{"formula": "Cd6Te5Se", "sg": "Cm", "case": "+2.25% biaxial strain in the (010) plane, other dimensions held", "xc": "DFT-r2SCAN", "strain-induced change in total energy [meV atom⁻¹]": 9.666, "mean in-plane stress σ∥ (positive = tensile) [GPa]": 1.924}
{"formula": "NbSeCl3", "sg": "P2/c", "case": "Cl vacancy defect (VCl), Wyckoff site 4g, x = 0.36, y = 0.29, z = 0.07, growth conditions minimizing the defect's E_form", "xc": "r2SCAN+rVV10 with HSE06 band edges", "energy of formation for net charge +1 with the electron chemical potential at the VBM [eV]": 0.79, "energy of formation for net charge 0 with the electron chemical potential at the VBM [eV]": 1.54, "energy of formation for net charge -1 with the electron chemical potential at the VBM [eV]": 4.33}
{"formula": "FeGaSbO6", "sg": "C2/c", "xc": "r2SCAN+U", "computed smallest valence-to-conduction band separation at the same k-point [eV]": 0.67, "computed SOC-corrected band gap [eV]": 0.54}
{"formula": "HgRhF6", "sg": "R-3", "xc": "DFT-HSE06", "computed smallest valence-to-conduction band separation at the same k-point [eV]": 2.15}
{"formula": "Sr2ZrVO6", "sg": "Pnma", "xc": "r2SCAN+U", "average Bader volume per Sr atom [Å³]": 16.3, "average Bader volume per Zr atom [Å³]": 9.6, "average Bader volume per V atom [Å³]": 6.7, "average Bader volume per O atom [Å³]": 13.2}
{"formula": "YSbOS2", "sg": "P4/nmm", "xc": "DFT-HSE06", "computed band gap [eV]": 0.20}
{"formula": "Cs3CdGe2Br9", "sg": "P-3m1", "xc": "r2SCAN+rVV10", "mean Bader effective charge QB of Cs [e]": 0.87, "mean Bader effective charge QB of Cd [e]": 1.07, "mean Bader effective charge QB of Ge [e]": 1.02, "mean Bader effective charge QB of Br [e]": -0.63}
{"formula": "ordered Zr0.5Ti0.5Si", "sg": "Amm2", "xc": "DFT (LDA)", "remark": "doubtful: it includes the strain energy of another functional's geometry", "heat of formation [eV/atom]": -0.89}
{"formula": "K2NaNF6", "sg": "Fm-3m", "xc": "SevenNet-0 (machine-learned potential)", "remark": "without LO-TO splitting", "highest-frequency Γ mode without LO–TO splitting [cm-1]": 583}
{"formula": "Rh4Sn3As", "sg": "Pm", "xc": "DFT-r2SCAN", "bulk elastic modulus [GPa]": 140}
{"formula": "AsTeSe", "sg": "C2/m", "xc": "r2SCAN+rVV10", "CBM effective mass [m_e]": 0.40}
{"formula": "orthorhombic LaBO3(011)/orthorhombic SiS2(100) junction", "xc": "r2SCAN+rVV10", "separation work [J/m2]": 0.20, "shortest film–substrate distance [Å]": 3.11, "dipole-induced potential shift at the interface [eV]": -0.13}